Simulation summary

We ran r²SCAN on Li3ScSe6Ti2 (C2/m, #12) and found that its formation energy is -1.53 eV per atom. When C16H12O11U (P-1, #2) is calculated with r²SCAN+rVV10, the theoretical band gap is 2.37 eV.